DFT results

Formula & Space group & Case & Functional & Remark & Result \\
\hline
AuIn2Se & No. 36 & - & r2SCAN+rVV10 & - & mean interband ε2 from 800 to 2500 nm 12 \\
Ca2RhIrSi2 & Ibam & - & r²SCAN & - & wavelength (dip in reflectance) 410 nm; reflectance (dip in reflectance) 31 % \\
ZrTiTa4Mo6 & No. 12 & - & WC & - & calculated band gap 0.00 eV \\
stannite-type CuZn2InSe4 & - & Sn_{In}, in the growth that favours it most & r2SCAN with HSE06 band edges & - & formation energy with Fermi level in mid gap 0.35 eV \\
HoSe2 & No. 129 & hole carriers & r2SCAN + spin-orbit coupling & The undoped crystal's own electrons and holes change the coefficient by 10 μV/K or more up to 10²⁰ per cm³ at 300 K, up to 10²¹ at 600 K and up to 10²¹ at 900 K, and the second set's often at heavier doping and lower temperature too. Those values hang on the overlap, and on giving electrons and holes the same relaxation time. r2SCAN can close a real gap & Seebeck coefficient at 300 K (doping 1e+18 per cm³) 0 μV/K; Seebeck coefficient at 300 K (doping 1e+19 per cm³) 0 μV/K; Seebeck coefficient at 300 K (doping 1e+20 per cm³) 1 μV/K; Seebeck coefficient at 300 K (doping 1e+21 per cm³) -1 μV/K \\
Hf3Ru4Bi & Im-3m & - & r2SCAN+rVV10 & - & calculated band gap 0.00 eV \\
CaRhAl5 & P4/mmm & - & r²SCAN & - & interband ε2 (0.5 eV) 36; interband ε2 (0.75 eV) 43; interband ε2 (1 eV) 25; interband ε2 (1.25 eV) 24; interband ε2 (1.5 eV) 24; interband ε2 (2 eV) 28 \\
KV2AsO8 & No. 12 & - & r²SCAN & - & mean Bader basin volume (K) 20.1 Å³; mean Bader basin volume (V) 7.7 Å³; mean Bader basin volume (As) 5.6 Å³; mean Bader basin volume (O) 16.2 Å³ \\
Ti4Ru5Zn & No. 123 & - & r²SCAN & - & interband ε2 (0.5 eV) 28; interband ε2 (0.75 eV) 16; interband ε2 (1 eV) 9.6; interband ε2 (1.25 eV) 12; interband ε2 (1.5 eV) 21; interband ε2 (2 eV) 31 \\
CaVSi4O10 & No. 130 & - & HSE06 & - & sizes of the largest moments within atomic spheres (V) 2.10 μB \\
Ba2Bi2O7 & No. 74 & hole carriers & r2SCAN + spin-orbit coupling & The undoped crystal's own electrons and holes change the coefficient by 10 μV/K or more up to 10¹⁸ per cm³ at 600 K and up to 10²⁰ at 900 K, and the second set's often at heavier doping and lower temperature too. Those values, of which some even have their sign reversed, hang on the gap, and on giving electrons and holes the same relaxation time. r2SCAN usually makes a gap too narrow. HSE06 gives these bands a gap of 1.47 eV & Seebeck coefficient at 600 K (doping 1e+18 per cm³) 354 μV/K; Seebeck coefficient at 600 K (doping 1e+19 per cm³) 536 μV/K; Seebeck coefficient at 600 K (doping 1e+20 per cm³) 343 μV/K; Seebeck coefficient at 600 K (doping 1e+21 per cm³) 145 μV/K \\
ordered BeSe0.5S0.5 & No. 115 & - & r²SCAN & - & field gradient Vzz (S) -1.26 ×10²¹ V/m²; field gradient's asymmetry (S) 0.00; quadrupole coupling size (S) 2.12 MHz; highest NQR line (S) 1.06 MHz \\
Ca2SiSe4 & No. 40 & at 300 K & r2SCAN+rVV10 & - & lattice thermal conductivity 0.53 W/(m K); isotopically pure lattice thermal conductivity 0.55 W/(m K); lattice thermal conductivity in 100 nm grains 0.50 W/(m K); lattice thermal diffusivity 0.35 mm²/s; isochoric heat capacity 1.50 MJ/(m³ K); heat capacity weighted anharmonic linewidth percent of frequency 7.8 \\
BaB2SiS6 & No. 1 & - & PBEsol & - & lowest optical phonon at the zone centre (negative if imaginary) 80.73 cm⁻¹; mean electronic relative permittivity 6.220; long-wavelength refractive index (mean over directions) 2.494 \\
LaAu10Al2 & No. 69 & - & r²SCAN & - & mean Bader charge (La) 1.81 e; mean Bader charge (Au) -0.59 e; mean Bader charge (Al) 2.03 e \\
ordered Ba0.6Sr0.2Ca0.2 & No. 63 & - & r²SCAN & - & field gradient's asymmetry (Sr) 0.58; field gradient's asymmetry (Ca) 0.52 \\
Ag2SeF6 & C2/m & - & r²SCAN & - & mean Bader charge (Ag) 0.82 e; mean Bader charge (Se) 2.33 e; mean Bader charge (F) -0.66 e \\
Ge(SO$_3$)$_2$ & P2$_1$/c & dysprosium atom occupying a germanium lattice site & HSE06 & further charges may be stable; 4f levels left out & transition level above valence band (+1/0) 1.28 eV; transition level below conduction band (+1/0) 3.79 eV; transition level above valence band (0/-1) 2.32 eV; transition level below conduction band (0/-1) 2.75 eV \\
Er2Te4SO14 & P-1 & - & HSE06 & 4f levels left out & calculated band gap 4.88 eV \\
Sb (01-12)/single-layer WSe2 junction & - & - & r2SCAN+rVV10 & - & unrelaxed work of separation 0.342 J/m²; spacing 3.48 Å; work function of the contact 4.18 eV; change of vacuum level on adding the sheet 0.0362 eV \\
Sc2Hf3N4 & P-3m1 & - & r²SCAN & - & formation energy -1.89 eV/atom \\
Ba2HgS5 & No. 62 & - & LAK & - & formation energy -1.33 eV/atom \\
Hg2GeO4 & No. 70 & - & r2SCAN+rVV10 & - & highest phonon frequency 796 cm-1; highest longitudinal phonon frequency at gamma 796 cm-1; mean phonon frequency 310 cm-1; Debye temperature of the mean phonon frequency 595 K; widest phonon gap 204 cm-1; zero point energy 57.7 meV/atom \\
(111) CoZn2Sn surface & No. 136 & no spin & PBEsol & - & work function 4.14 eV \\
La5CuS8 & No. 82 & - & r2SCAN shifted to the HSE06 gap & - & calculated onset above band gap 0.59 eV; onset of direct absorption at 10 per μm 3.36 eV; direct absorption at 589 nm 0.00 per μm; efficiency of an ideal solar cell 0.5 μm thick by direct absorption 8.0 % \\
hexagonal RbMgF3 & - & H_{i}, in the growth that favours it most & r2SCAN with HSE06 band edges & - & formation energy with Fermi level at valence band top (charge +1) -3.02 eV; formation energy with Fermi level at valence band top (charge 0) 4.04 eV; formation energy with Fermi level at valence band top (charge -1) 10.39 eV \\
Ca4Ir8As7 & No. 11 & - & r²SCAN & - & states at the Fermi level 0.42 per eV per atom \\
Mn2RhS6 & No. 12 & - & r2SCAN+rVV10 & - & site moments (Mn) 2.97 μB; site moments (Rh) -0.10 μB \\
SrCdB8O14 & No. 6 & - & r2SCAN+U, scaled to measurement & - & energy of Mn²⁺'s emission from r2SCAN+U 2.28 eV \\
Mg2Pd3Au4 & No. 12 & - & r²SCAN & - & reflectance (450 nm) 52 %; reflectance (550 nm) 56 %; reflectance (633 nm) 61 %; reflectance (650 nm) 62 % \\
NaTlMnBr6 & No. 149 & - & r2SCAN+U+rVV10 & - & mean spins with what they induce (Mn) 5 μB \\
Cu2MgO4 & No. 141 & - & strained cells' stresses (r2SCAN+U) & - & longitudinal modulus, as AMSET was given it 122 GPa \\